Calculated properties

Cs2RbTl2Br7 [I4/mmm, #139]
functional: r2SCAN+rVV10
colour CIELAB (L*): 41
colour CIELAB (a*): -6
colour CIELAB (b*): 7
colour CIELAB (C*): 9

Ba2CoGe2O7 [P-421m]
functional: r2SCAN+U and HSE06
remark: signs depend on the cell's orientation
piezoelectric strain coefficient (d14): 4.4 pC/N
piezoelectric strain coefficient (d36): -0.9 pC/N

Sc8C3NS3 [R-3m, #166]
functional: r2SCAN
wavelength (dip in reflectance): 400 nm
reflectance (dip in reflectance): 28 %

Rb2InAsBr6 [R-3]
functional: LDA
hole mass (harmonic mean over directions): 0.095 m_e

Ag2CdSiTeSe3 [Cm, #8], Se antisite on the Te site (SeTe), optimal growth conditions for forming the defect
functional: r2SCAN+rVV10 with HSE06 band edges
remark: Its formation energy is below zero at every Fermi level, so either the crystal takes up this defect in bulk, or a competing phase that would limit it isn't listed
formation energy with Fermi level in mid gap: -0.19 eV

Ac3Al4Sn2 [C2/m, #12]
functional: r2SCAN
unscreened plasma energy of free electrons: 3.17 eV
least unscreened plasma energy over polarisations: 2.55 eV
lowest plasmon: 12.24 eV
plasmonic quality −ε1/ε2 at 633 nm: 0.07
sunlight absorbed by an opaque piece: 46 %
daylight through a 10 nm film: 27 %

ScMn5Pt6 [Cmmm, #65]
functional: r2SCAN
field gradient Vzz (Sc): -1.55 ×10²¹ V/m²
field gradient's asymmetry (Sc): 0.82
quadrupole coupling size (Sc): 8.25 MHz
highest NQR line (Sc): 1.64 MHz

MnPd2Pt9 [P4/mmm, #123]
functional: r2SCAN+SOC
magnetic anisotropy constant: 0.75 MJ/m³
magnetic anisotropy energy: 0.85 meV per magnetic atom
magnetic anisotropy field: 5.4 T
magnetic hardness parameter: 2.77
bound on the energy product: 25 kJ/m³
spin magnetisation: 0.35 T

NaLi5Sn4 [R3m, #160]
functional: r2SCAN
colour CIELAB (L*): 71
colour CIELAB (a*): 0.00
colour CIELAB (b*): -6
colour CIELAB (C*): 6

Pd6SbTe2 [I4mm]
functional: r2SCAN
states at the Fermi level per eV per atom of its element (Pd 4d): 0.34
states at the Fermi level per eV per atom of its element (Sb 5s): 0.051
states at the Fermi level per eV per atom of its element (Sb 5p): 0.53
states at the Fermi level per eV per atom of its element (Te 5s): 0.025
states at the Fermi level per eV per atom of its element (Te 5p): 0.54

Y3PdIn2 [P-3m1]
functional: r2SCAN
lowest optical phonon at the zone centre (negative if imaginary): -49.32 cm⁻¹

TaNbPo4Te2 [Amm2, #38]
functional: r2SCAN+rVV10
volume: 28.7 Å³/atom

scheelite-type ZrGeO4 (001)/cubic BaSe (100) junction
functional: r2SCAN+rVV10
work of separation: 0.619 J/m²
shortest distance across: 2.79 Å
interface dipole: 1.27 eV

orthorhombic PdSe2, holes in the valence band
functional: HSE06+SOC
highest power factor over relaxation time (300 K): 8.0 ×10¹⁰ W/(m K² s)
highest power factor over relaxation time (600 K): 19 ×10¹⁰ W/(m K² s)
highest power factor over relaxation time (900 K): 30 ×10¹⁰ W/(m K² s)

Sc5MoN6 [C2/m, #12], O-on-N substitution (ON) (site 2 of 2), on 1 of 18 sublattice sites
functional: r2SCAN
density of states within about 0.4 eV of the Fermi level: 0.370 states/eV per atom

half-Heusler ZrIrAs
functional: r2SCAN
distance to the next valence band: 0.00 eV

cubic Lu2O3 (100)/tetragonal SnO (001) junction
functional: r2SCAN+rVV10
work of separation: 0.681 J/m²
shortest distance across: 2.21 Å
interface dipole: -0.560 eV

CsAlH2 [Cmcm]
functional: r2SCAN
volume: 23.9 Å³/atom

SrBi2Te4 [R-3m, #166]
functional: rev-vdW-DF2
net magnetic moment: 0.00 μB/atom

CoAgCuAl [Pmmm, #47], using the PtAgCuAl cell parameters
functional: SCAN
net magnetic moment: 0.45 μB/atom

C8H7F3O [P212121]
functional: r2SCAN+rVV10
electrons per atom (filled shells, C 2p): 2.7
band centre from the valence band top (filled shells, C 2p): -4.56 eV
electrons per atom (filled shells, H 1s): 0.6
band centre from the valence band top (filled shells, H 1s): -5.40 eV
electrons per atom (filled shells, O 2p): 4.7
band centre from the valence band top (filled shells, O 2p): -4.35 eV

AgBe3AlO5 [R3m, #160], temperature: 300
functional: HSE06
lattice thermal conductivity in its best direction at 300 K by the Boltzmann equation in HSE06: 88.91 W/(m K)
mean lattice thermal conductivity with one isotope of each element at 300 K by the Boltzmann equation in HSE06: 65.50 W/(m K)
share of the heat-carrying phonons' scattering that is by four-phonon collisions at 300 K by the Boltzmann equation in HSE06: 5.0 %
free path beyond which half of the heat is carried at 300 K by the Boltzmann equation in HSE06: 39.9 nm
lattice thermal conductivity along a at 300 K by the Boltzmann equation in HSE06: 88.91 W/(m K)
lattice thermal conductivity along b at 300 K by the Boltzmann equation in HSE06: 88.91 W/(m K)

RbLiUBr5 [C2/c, #15]
functional: HSE06
theoretical least direct gap: 3.04 eV

C10H10K2O8S2 [P21/c, #14]
functional: r2SCAN+rVV10 shifted to the HSE06 gap
refractive index at 589 nm (nearly perpendicular to the ab plane): 1.58
refractive index at 589 nm (at 9° from a): 1.86
refractive index at 589 nm (along b): 1.92